First-principles data

crystal & space group & system & functional & remark & result \\
\hline
BeZnGe2As4 & I-4 & O on As's site, in the growth that favours it most & r²SCAN with HSE06 band edges & - & formation energy with the Fermi level at midgap 3.72 eV \\
PtMgCa$_{4}$ & F$\bar{4}$3m, no. 216 & - & r²SCAN & - & nearest-neighbour bond length d(Ca–Pt) 2.92 Å; d$_{NN}$(Mg–Mg) 3.14 Å; nearest-neighbour bond length d(Ca–Mg) 3.53 Å \\
PtMn$_{3}$Nb$_{2}$ & P6$_{3}$/mmc, no. 194 & - & r²SCAN & - & zz component of the Nb electric-field-gradient tensor in its principal axis system 2.10 ×10²¹ V/m²; asymmetry parameter of the electric field gradient at Nb 0.70; unsigned quadrupole coupling constant (QCC) of Nb 16.3 MHz; Nb NQR frequency ν$_{NQR}$ (highest line) 2.60 MHz; zz component of the Mn electric-field-gradient tensor in its principal axis system 2.21 ×10²¹ V/m²; asymmetry parameter of the electric field gradient at Mn 0.19 \\
HfYSbO$_{6}$ & P$\bar{3}$1c, no. 163 & - & r²SCAN & - & unsigned quadrupole coupling constant (QCC) of O 4.60 MHz; O NQR frequency ν$_{NQR}$ (highest line) 1.34 MHz \\
Fe15O16 & P1 & - & r²SCAN+U & - & volume magnetization μ$_{0M}$ 0.14 T \\
Na$_{2}$CN$_{2}$ & C2/m, no. 12 & - & r²SCAN & - & frequency of the strongest IR mode 2052 cm-1; intensity of the strongest infrared line 1739 km/mol; IR intensity summed over all modes 2433 km/mol; frequency of the highest polar LO mode 2152 cm-1 \\
Ti$_{4}$Cu$_{3}$BaO$_{12}$ & Im$\bar{3}$, no. 204 & - & HSE06 & - & maximum absolute site-projected moment within Cu spheres 0.74 μB \\
CsCl-type AuCs & Pm$\bar{3}$m, no. 221 & - & r²SCAN & - & ε$_{∞}$ 5.10; lattice contribution to the static dielectric constant 3.44; refractive index 2.26; linear birefringence 0.000; below-bandgap Fresnel reflectance 0.149; electronic polarisability 10.8 Å³ per formula unit \\
Ga$_{3}$In$_{2}$Ag$_{8}$ & P2/m, no. 10 & - & r²SCAN & - & E$_{f}$ 0.03 eV atom⁻¹ \\
ScBaRbSi$_{3}$O$_{9}$ & P2$_{1}$/c, no. 14 & point defect K$_{\mathrm{Ba}}$, optimal growth conditions for forming the defect & r²SCAN with HSE06 band edges & further charges may be stable & ΔE$_{f}$(q = 0) with the Fermi energy at the VBM 0.98 eV; ΔE$_{f}$(q = -1) with the Fermi energy at the VBM 2.46 eV \\
Sn$_{3}$ZnIr$_{4}$Y$_{2}$ & P$\bar{4}$m2, no. 115 & - & r²SCAN & - & DOS at the Fermi level 0.54 per eV per atom \\
HfSiO4 & I41/amd & P on Si's site next to a vacancy of Si & PBE0 & P_Si–v_Si(-3) may not be converged; P_Si–v_Si can rearrange into a lower defect & (0/3−) thermodynamic transition level above the valence band edge 3.24 eV \\